Calculated properties

1. TiPt6Pd (P4/mmm, tetragonal): EAM (force field) volume of the unit cell 121.6 Å³, number of atoms in the cell 8
2. BaPbI (R-3m, rhombohedral): rev-vdW-DF2 volume of the unit cell (hexagonal axes) 787.3 Å³, number of formula units Z 6
3. CsRbLiInH6 (P3m1, trigonal): r²SCAN volume of the unit cell (10 atoms) 171.3 Å³, volume per atom 17.13 Å³
4. CoOs3As8 (P2/m, monoclinic): r²SCAN volume of the unit cell (12 atoms) 199.9 Å³, volume per atom 16.66 Å³
5. Ba2ScTaO6 (Pmm2, orthorhombic): PBE volume of the unit cell 144.0 Å³, number of formula units Z 1
6. CsGdTe4 (P4/nbm, tetragonal): r²SCAN volume of the unit cell 458.4 Å³, number of formula units Z 2
7. DyPtGe (Pnma, orthorhombic): r²SCAN volume of the unit cell (Z = 4) 231.0 Å³, volume per atom 19.25 Å³
8. BaAuCuGe2 (I-4m2): SCAN+rVV10 volume of the unit cell (Z = 2) 208.6 Å³, volume per atom 20.86 Å³